## TiCo (Pm-3m), -1.2% uniaxial strain along [111]
vdW-DF results
remark: doubtful
net spin moment: 0.38 μ_B/atom

## distorted rutile MoO2
PBE+U results
net spin moment: 0.67 μ_B/atom

## MnFe4Ga (P-1)
r2SCAN meta-GGA results
net spin moment: 2.31 μ_B/atom

## GdScN2 (R-3m)
r2SCAN meta-GGA results
remark: the magnetic order is undecided
net spin moment: 1.75 μ_B/atom

## C12H24MnN6O2S4 (P2_1/c), at 4 GPa
PBEsol+SOC results
net spin moment: 0.10 μ_B/atom

## Co4Pt3Mn2 (C2/m), -2.4% biaxial strain in the (001) plane
HSE06 hybrid DFT results
net spin moment: 1.86 μ_B/atom

## Ba15CdO4F24 (Cm)
r2SCAN meta-GGA results
net spin moment: 0.00 μ_B/atom

## Pb2Ti3O8 (C2/m)
HSE06+D3 results
net spin moment: 0.00 μ_B/atom

## MnSeO4 (Cmcm), -2.25% biaxial strain in the (001) plane, other dimensions held
r2SCAN meta-GGA results
net spin moment: 0.83 μ_B/atom

## CoIn5 (I4/mcm)
r2SCAN meta-GGA results
net spin moment: 0.00 μ_B/atom

## Tl2NpW3O12 (R-3m)
r2SCAN+U results
net spin moment: 0.00 μ_B/atom

## LaMn2Ge2N (Cmmm), +1% biaxial strain in the (001) plane
r2SCAN meta-GGA results
net spin moment: 0.00 μ_B/atom

## Sc2ZrTiCo4 (P4/mmm), +2.4% biaxial strain in the (100) plane
r2SCAN+rVV10 results
remark: doubtful
net spin moment: 0.28 μ_B/atom

## CoMnGaO4 (P4122)
r2SCAN+U results
net spin moment: 0.00 μ_B/atom

## ScFe2B6 (Immm)
r2SCAN meta-GGA results
net spin moment: 0.00 μ_B/atom

## scheelite LiLuF4
r2SCAN0 results
net spin moment: 0.00 μ_B/atom